R-3m SrSn<sub>2</sub>As<sub>2</sub> (0001)/Cmc2<sub>1</sub> Si<sub>2</sub>N<sub>2</sub>O (100) stack by r2SCAN+rVV10 => minimum interfacial distance 1.99 angstrom
P6/mmm CoSn (10-10)/Pm-3m SrTiO<sub>3</sub> (110) stack by r2SCAN+rVV10 => minimum interfacial distance 1.84 angstrom, interface dipole potential step ΔV 0.43 eV
Fm-3m TiN (100)/Pa-3 SrN<sub>2</sub>O<sub>6</sub> (100) stack by r2SCAN+rVV10 => minimum interfacial distance 1.69 angstrom, interface dipole potential step ΔV -1.72 eV
Pnma Cr<sub>3</sub>C (010)/P2<sub>1</sub>/c Ba<sub>3</sub>As<sub>14</sub> (011) stack by r2SCAN+rVV10 => minimum interfacial distance 2.36 angstrom, interface dipole potential step ΔV 0.395 eV
Fm-3m ScS (100)/Pmmn CrSBr (001) stack by r2SCAN+rVV10 => minimum interfacial distance 2.91 angstrom, interface dipole potential step ΔV -2.50 eV
Pnma ZrPtGe(001) on I4/mmm KAgO(110) by r2SCAN+rVV10 => minimum interfacial distance 1.91 angstrom, interface dipole potential step ΔV 2.35 eV
P4<sub>2</sub>/mnm V<sub>8</sub>N (100)/Im-3 IrAs<sub>3</sub> (100) stack by r2SCAN+rVV10 => minimum interfacial distance 2.40 angstrom
Fm-3m Au (100)/Pnma Sn<sub>2</sub>S<sub>3</sub> (001) stack by r2SCAN+rVV10 => minimum interfacial distance 2.39 angstrom, interface dipole potential step ΔV 0.36 eV
Fd-3m PrMg<sub>2</sub> (110)/R-3c AlF<sub>3</sub> (11-20) stack by r2SCAN+rVV10 => minimum interfacial distance 1.98 angstrom, interface dipole potential step ΔV -2.02 eV
P6<sub>3</sub>/m Ti<sub>3</sub>Se<sub>4</sub> (10-10)/F-43m AlAs (110) stack by r2SCAN+rVV10 => minimum interfacial distance 2.51 angstrom, interface dipole potential step ΔV -0.838 eV
Fm-3m Al (100)/Fm-3m PbSe (100) stack by r2SCAN+rVV10 => minimum interfacial distance 2.72 angstrom
Fm-3m YB12(100) on I-42d CuBSe2(101) by r2SCAN+rVV10 => minimum interfacial distance 2.04 angstrom, interface dipole potential step ΔV 0.55 eV
P21/m MoTe2(001) on Imma SiB3(010) by r2SCAN+rVV10 => minimum interfacial distance 2.55 angstrom, interface dipole potential step ΔV -0.68 eV
Fm-3m Co<sub>2</sub>FeGa (100)/P-3m1 Ba<sub>3</sub>MgNb<sub>2</sub>O<sub>9</sub> (01-11) stack by r2SCAN+rVV10 => minimum interfacial distance 1.88 angstrom, interface dipole potential step ΔV 0.123 eV
P6/mmm YGa<sub>2</sub> (11-20)/P6<sub>3</sub>mc CdSe (10-10) stack by r2SCAN+rVV10 => minimum interfacial distance 2.47 angstrom, interface dipole potential step ΔV -0.559 eV
P3121 GeO2(10-10) on Pmc21 InGaN2(010) [wurtzite (10-10)] by r2SCAN+rVV10 => minimum interfacial distance 1.82 angstrom
I4/m Hf<sub>5</sub>Te<sub>4</sub> (110)/Fm-3m MgSe (100) stack by r2SCAN+rVV10 => minimum interfacial distance 2.91 angstrom, interface dipole potential step ΔV 0.53 eV
Cmcm BaPd (111)/Fm-3m MgS (100) stack by r2SCAN+rVV10 => minimum interfacial distance 2.51 angstrom, interface dipole potential step ΔV -0.338 eV
Fm-3m ZrC (100)/Fm-3m MnSe (100) stack by r2SCAN+rVV10 => minimum interfacial distance 2.11 angstrom, interface dipole potential step ΔV -0.38 eV
F-43m CuBr (100)/F-43m GaP (100) stack, fit 2 by r2SCAN+rVV10 => minimum distance across the interface 2.16 angstrom
F-43m BeS (110)/Fd-3m Si (111) stack by r2SCAN+rVV10 => minimum interfacial distance 2.22 angstrom
Pnnm NiSb<sub>2</sub> (010)/P6<sub>3</sub>/mmc K<sub>3</sub>Sb (0001) stack by r2SCAN+rVV10 => minimum interfacial distance 3.04 angstrom, interface dipole potential step ΔV 3.29 eV
Pm-3m TiRu (110)/C2/c Bi<sub>2</sub>Se<sub>3</sub>O<sub>10</sub> (100) stack by r2SCAN+rVV10 => minimum interfacial distance 1.84 angstrom, interface dipole potential step ΔV -1.38 eV
P-43m Cu<sub>3</sub>NbSe<sub>4</sub> (110)/P-4m2 AlGaAs<sub>2</sub> (112) [zincblende (110)] stack by r2SCAN+rVV10 => minimum interfacial distance 2.31 angstrom